Simulation summary

Q: What does r2SCAN give for Cs1 Li1 O4 Se1 [F-43m, cubic]?
A: The unit cell volume (28 atoms) is 538.6 Å³.

Task: estimate the r2SCAN result for Cd2 Ga2 O5 [R3m, rhombohedral].
Answer: volume of the unit cell (hexagonal axes, 27 atoms) 338.0 Å³ and volume per atom 12.52 Å³

Q: What does r2SCAN give for Be1 Fe1 Si1 [P4/nmm, tetragonal]?
A: The cell volume (Z = 2) is 68.28 Å³ and the volume per atom is 11.38 Å³.

Q: What does r2SCAN give for Au2 Sc7 Te2 [Imm2, orthorhombic]?
A: The unit cell volume is 507.5 Å³ and the number of formula units Z is 2.

Q: What does r2SCAN+rVV10 give for CdInBr3 [Cmcm]?
A: The unit cell volume (20 atoms) is 591.6 Å³.

Q: What does PBEsol give for LaPtIn [P-62m]?
A: The volume of the unit cell (9 atoms) is 208.7 Å³.

Task: estimate the PBE result for Bi2 O6 W1 [Aea2, orthorhombic].
Answer: unit cell volume (Z = 4) 526.3 Å³

Q: What does rVV10 give for Bi12 Ge1 O20 [I23, cubic]?
A: The unit cell volume is 1091 Å³ and the number of formula units Z is 2.

Q: What does rev-vdW-DF2 give for Br2 I1 Rb1 [P6_3/mmc, hexagonal]?
A: The unit-cell volume is 428.1 Å³ and the number of atoms in the cell is 8.

Q: What does r2SCAN+rVV10 give for In1 Sc1 Se5 Sr2 [Cmc2_1, orthorhombic]?
A: The cell volume V is 952.2 Å³, the number of atoms in the cell is 36 and the volume per atom is 26.45 Å³.

Q: What does PBEsol give for SrCoSi [P4/nmm]?
A: The volume of the unit cell is 131.3 Å³ and the number of atoms in the cell is 6.

Q: What does r2SCAN give for ordered Mg0.25Cd0.75S0.25Se0.75 [Cm, monoclinic]?
A: The conventional cell volume is 436.7 Å³ and the number of atoms in the cell is 16.